Simulation summary

With DFT-r2SCAN, we obtain for the (10-10) surface plane of K3Ta3O6(BO3)2 (P-62m) an adsorption energy of whole H2 in r2SCAN of -0.19 eV.